First-principles data

Q: What does r2SCAN meta-GGA give for Li2HfAl9 (P4/mmm)?
A: The electrons per atom (filled shells, Hf 5d) is 3.6, the band centre from the Fermi level (filled shells, Hf 5d) is -2.70 eV, the electrons per atom (filled shells, Al 3p) is 2.2 and the band centre from the Fermi level (filled shells, Al 3p) is -3.81 eV.

Task: estimate the r2SCAN+U result for Sr$_2$CrZrO$_6$ (I4/m, no. 87).
Answer: electrons per atom (filled shells, Cr 3d) 3.9, band centre from the valence band top (filled shells, Cr 3d) -3.03 eV, electrons per atom (filled shells, Zr 4d) 1.9, band centre from the valence band top (filled shells, Zr 4d) -3.42 eV, electrons per atom (filled shells, O 2p) 5.1 and band centre from the valence band top (filled shells, O 2p) -2.44 eV

Q: What does r2SCAN meta-GGA give for ZnGa$_4$Al (C2/c, no. 15)?
A: The electrons per atom (filled shells, Zn 3d) is 9.9, the band centre from the Fermi level (filled shells, Zn 3d) is -7.82 eV, the electrons per atom (filled shells, Ga 4s) is 1.2, the band centre from the Fermi level (filled shells, Ga 4s) is -5.74 eV, the electrons per atom (filled shells, Ga 4p) is 2.0 and the band centre from the Fermi level (filled shells, Ga 4p) is -4.18 eV.

Q: What does r2SCAN meta-GGA give for TiNiPdAu (I$\bar{4}$m2, no. 119)?
A: The electrons per atom (filled shells, Ti 3d) is 2.8, the band centre from the Fermi level (filled shells, Ti 3d) is -2.39 eV, the electrons per atom (filled shells, Ni 3d) is 8.9, the band centre from the Fermi level (filled shells, Ni 3d) is -1.60 eV, the electrons per atom (filled shells, Pd 4d) is 9.3 and the band centre from the Fermi level (filled shells, Pd 4d) is -3.57 eV.

Task: estimate the r2SCAN+U result for Cs$_2$MnV$_2$O$_6$Cl$_2$ (Cmm2, no. 35).
Answer: electrons per atom (filled shells, O 2p) 4.8, band centre from the valence band top (filled shells, O 2p) -3.20 eV, electrons per atom (filled shells, Cl 3p) 5.7 and band centre from the valence band top (filled shells, Cl 3p) -1.58 eV

Task: estimate the r2SCAN+U result for BaMn$_2$O$_4$ (P2$_1$/m, no. 11).
Answer: electrons per atom (filled shells, Ba 5p) 5.9, band centre from the valence band top (filled shells, Ba 5p) -12.10 eV, electrons per atom (filled shells, Mn 3d) 4.9, band centre from the valence band top (filled shells, Mn 3d) -3.74 eV, electrons per atom (filled shells, O 2p) 5.1 and band centre from the valence band top (filled shells, O 2p) -3.38 eV

Task: estimate the r2SCAN meta-GGA result for Mn$_3$Au$_{11}$ (C2/m, no. 12).
Answer: electrons per atom (filled shells, Mn 3d) 5.5, band centre from the Fermi level (filled shells, Mn 3d) -3.47 eV, electrons per atom (filled shells, Au 5d) 9.7 and band centre from the Fermi level (filled shells, Au 5d) -4.62 eV

Q: What does r2SCAN meta-GGA give for Pt7InBi2P2 (I4/mmm)?
A: The electrons per atom (filled shells, Pt 5d) is 8.9, the band centre from the Fermi level (filled shells, Pt 5d) is -3.53 eV, the electrons per atom (filled shells, In 5s) is 1.2, the band centre from the Fermi level (filled shells, In 5s) is -6.47 eV, the electrons per atom (filled shells, In 5p) is 2.1 and the band centre from the Fermi level (filled shells, In 5p) is -4.65 eV.

Task: estimate the r2SCAN meta-GGA result for La$_2$Ni$_4$PtSb$_3$ (P$\bar{4}$m2, no. 115).
Answer: electrons per atom (filled shells, Pt 5d) 9.1, band centre from the Fermi level (filled shells, Pt 5d) -3.01 eV, electrons per atom (filled shells, Sb 5s) 1.5, band centre from the Fermi level (filled shells, Sb 5s) -10.15 eV, electrons per atom (filled shells, Sb 5p) 3.6 and band centre from the Fermi level (filled shells, Sb 5p) -3.68 eV

Q: What does r2SCAN+rVV10 give for Y$_4$SbAsTe$_2$ (P2/m, no. 10)?
A: The electrons per atom (filled shells, Y 4d) is 2.1, the electrons per atom (filled shells, Sb 5s) is 1.5, the band centre from the Fermi level (filled shells, Sb 5s) is -10.03 eV, the electrons per atom (filled shells, Sb 5p) is 3.9, the band centre from the Fermi level (filled shells, Sb 5p) is -3.07 eV and the electrons per atom (filled shells, As 4s) is 1.5.

Task: estimate the r2SCAN+U result for manganese(III) arsenate (P2$_1$/c, no. 14).
Answer: electrons per atom (filled shells, Mn 3d) 4.9, band centre from the valence band top (filled shells, Mn 3d) -3.61 eV, electrons per atom (filled shells, As 4s) 0.5, band centre from the valence band top (filled shells, As 4s) -9.38 eV, electrons per atom (filled shells, As 4p) 1.1 and band centre from the valence band top (filled shells, As 4p) -5.51 eV

Task: estimate the r2SCAN meta-GGA result for La$_2$Fe$_{17}$C$_2$ (C2/m, no. 12).
Answer: electrons per atom (filled shells, C 2p) 3.4 and band centre from the Fermi level (filled shells, C 2p) -4.56 eV

Task: estimate the r2SCAN+rVV10 result for Na$_2$TeCl$_5$ (Cmcm, no. 63).
Answer: electrons per atom (filled shells, Te 5s) 1.7, band centre from the Fermi level (filled shells, Te 5s) -11.27 eV, electrons per atom (filled shells, Te 5p) 2.9, electrons per atom (filled shells, Cl 3p) 5.5 and band centre from the Fermi level (filled shells, Cl 3p) -4.14 eV

Q: What does r2SCAN meta-GGA give for Bi$_3$TiTaO$_9$ (P2$_1$, no. 4)?
A: The electrons per atom (filled shells, Ta 5d) is 2.3, the band centre from the valence band top (filled shells, Ta 5d) is -3.89 eV, the electrons per atom (filled shells, O 2p) is 4.9 and the band centre from the valence band top (filled shells, O 2p) is -2.53 eV.

Task: estimate the r2SCAN meta-GGA result for LaIr$_2$AlB (Cmcm, no. 63).
Answer: electrons per atom (filled shells, La 5d) 2.1, band centre from the Fermi level (filled shells, La 5d) -2.84 eV, electrons per atom (filled shells, La 4f) 0.2, band centre from the Fermi level (filled shells, La 4f) -2.12 eV, electrons per atom (filled shells, Ir 5d) 8.0 and band centre from the Fermi level (filled shells, Ir 5d) -3.06 eV

Task: estimate the r2SCAN meta-GGA result for Ba$_2$IrPt$_3$Ge$_4$ (P$\bar{4}$m2, no. 115).
Answer: electrons per atom (filled shells, Ge 4s) 1.6, band centre from the Fermi level (filled shells, Ge 4s) -8.78 eV, electrons per atom (filled shells, Ge 4p) 2.9 and band centre from the Fermi level (filled shells, Ge 4p) -3.57 eV